Calculated properties

1. Y3Ga2SnGe (Cm, No. 8): WC mean atomic volume 22.8 Å^3/atom